First-principles data

When conduction electrons in SnSb₂Te₄ in R3̄m is calculated with HSE06 + SOC, the Seebeck coefficient at 300 K (doping 1e+18 per cm³) is -229 μV/K, the Seebeck coefficient at 300 K (doping 1e+19 per cm³) is -120 μV/K and the Seebeck coefficient at 300 K (doping 1e+20 per cm³) is -47 μV/K.